Computed values

| Crystal | Symmetry | Functional | Result |
|---|---|---|---|
| KO3Sb | Fd-3m | HSE06 | volume of the conventional unit cell (Z = 16) 1148 Å³; volume per atom 14.35 Å³ |
| Ag3Al5 | P2/m | PET-MAD-S 1.6 (machine-learned potential) | cell volume 130.7 Å³; number of atoms in the cell 8 |
| antifluorite Rb2O | Fm-3m | WC | conventional cell volume (12 atoms) 300.1 Å³; volume per atom 25.01 Å³ |
| In4N2PSb | Amm2 | r2SCAN | cell volume 353.9 Å³; number of formula units Z 2 |